Compound	Symmetry	Case	Theory	Result
marcasite FeS2	-	missing S atom	r2SCAN with HSE06 band edges	ε(0/+1) − Ev 0.77 eV; Ec − ε(0/+1) 1.46 eV; ε(−1/0) − Ev 1.23 eV; Ec − ε(−1/0) 1.00 eV; ε(−2/−1) − Ev 1.52 eV; Ec − ε(−2/−1) 0.72 eV
Ga2O4Sr	P21	substitutional La on the Sr site, site 2a at 0.2 0 0.04	HSE06 hybrid DFT	ε(0/+1) − Ev 4.75 eV; Ec − ε(0/+1) 0.06 eV